Computed values

Task: estimate the r2SCAN meta-GGA result for ZrNiBC in P4/nmm, no. 129.
Answer: bulk elastic modulus 227 GPa

Task: estimate the r2SCAN meta-GGA result for Y<sub>8</sub>CoGa<sub>2</sub> in C2/m, no. 12.
Answer: bulk elastic modulus 51 GPa